Calculated properties

We ran r²SCAN+U+rVV10 on PdMn₂O₆ (space group C2/m) and found that its volume is 11 Å³/atom.

When Fe₄CoBi₅O₁₅ (space group P1) is calculated with r²SCAN+U, the volume is 14 Å³/atom.

We ran r²SCAN+rVV10 on CsTaBr6 (space group F-43m) and found that its volume is 37 Å³/atom.

When PuIn₂FeO₈ (space group Cmmm) is calculated with r²SCAN+U, the volume is 13 Å³/atom.